HSE06 gives ordered In0.5Al0.25Ga0.25Se (P1) an onset of strong absorption (10 per μm) of 1.582 eV, a reflectance at 589 nm of 33.98 %, a refractive index at 589 nm of 3.690, an extinction coefficient at 589 nm of 0.599, a refractive index at 193 nm of 1.596 and an extinction coefficient at 193 nm of 2.199.
PBEsol predicts that ordered InSe0.5S0.5 (P2/m) (1 + 1 superlattice) (remark: doubtful: it relaxed to a cell whose proportions differ from the given one's by over 8%) has an onset of strong absorption (10 per μm) of 1.605 eV, a reflectance at 589 nm of 42.41 %, a refractive index at 589 nm of 4.466, an extinction coefficient at 589 nm of 1.070, a refractive index at 193 nm of 1.544 and an extinction coefficient at 193 nm of 2.243.
HSE12 predicts that ordered Ba0.5Ca0.5Al2O4 (Pm) (-2.25% biaxial strain in the (100) plane) has an onset of strong absorption (10 per μm) of 7.635 eV, a reflectance at 589 nm of 7.140 %, a refractive index at 589 nm of 1.729, an extinction coefficient at 589 nm of 0.000, a refractive index at 193 nm of 1.924 and an extinction coefficient at 193 nm of 0.000.
B3PW91 predicts that Mg4HgSe5 (R-3m) has an onset of strong absorption (10 per μm) of 3.121 eV, a reflectance at 589 nm of 22.88 %, a refractive index at 589 nm of 2.833, an extinction coefficient at 589 nm of 0.024, a refractive index at 193 nm of 2.921 and an extinction coefficient at 193 nm of 2.278.
HSE06 gives La2 O5 Se2 Sn2 (I4/mmm) an onset of strong absorption (10 per μm) of 2.737 eV, a reflectance at 589 nm of 19.70 %, a refractive index at 589 nm of 2.576, an extinction coefficient at 589 nm of 0.210, a refractive index at 193 nm of 2.472 and an extinction coefficient at 193 nm of 1.391.
PBEsol predicts that Cl4 Li1 Lu1 (I41/a) has an onset of strong absorption (10 per μm) of 5.073 eV, a reflectance at 589 nm of 11.91 %, a refractive index at 589 nm of 2.054, an extinction coefficient at 589 nm of 0.000, a refractive index at 193 nm of 2.759 and an extinction coefficient at 193 nm of 1.069.
PBEsol predicts that SnGeSc4Se8 (R3m) has an onset of strong absorption (10 per μm) of 1.098 eV, a reflectance at 589 nm of 38.24 %, a refractive index at 589 nm of 3.576, an extinction coefficient at 589 nm of 1.490, a refractive index at 193 nm of 1.145 and an extinction coefficient at 193 nm of 1.824.
r²SCAN gives Ca1 O8 P2 Si1 (C2/c) an onset of strong absorption (10 per μm) of 8.002 eV, a reflectance at 589 nm of 6.383 %, a refractive index at 589 nm of 1.676, an extinction coefficient at 589 nm of 0.000, a refractive index at 193 nm of 1.866 and an extinction coefficient at 193 nm of 0.000.
mBJ predicts that Cd3 Pb1 S4 (Pm) has an onset of strong absorption (10 per μm) of 3.216 eV, a reflectance at 589 nm of 16.25 %, a refractive index at 589 nm of 2.351, an extinction coefficient at 589 nm of 0.000, a refractive index at 193 nm of 1.844 and an extinction coefficient at 193 nm of 1.638.
vdW-DF2 gives ordered Sn0.5Ge0.5Se2 (P-42c) an onset of strong absorption (10 per μm) of 1.886 eV, a reflectance at 589 nm of 31.17 %, a refractive index at 589 nm of 3.386, an extinction coefficient at 589 nm of 0.664, a refractive index at 193 nm of 1.542 and an extinction coefficient at 193 nm of 1.793.
r²SCAN gives Hg1 Pb2 S6 Sn3 (C2/m) an onset of strong absorption (10 per μm) of 1.381 eV, a reflectance at 589 nm of 41.64 %, a refractive index at 589 nm of 4.210, an extinction coefficient at 589 nm of 1.308, a refractive index at 193 nm of 1.014 and an extinction coefficient at 193 nm of 1.848.
HSE06 gives Ga6 In1 P4 Sb3 (Cm) (+1.5% uniaxial strain along [010]) an onset of strong absorption (10 per μm) of 2.253 eV, a reflectance at 589 nm of 35.45 %, a refractive index at 589 nm of 3.907, an extinction coefficient at 589 nm of 0.364, a refractive index at 193 nm of 1.343 and an extinction coefficient at 193 nm of 2.805.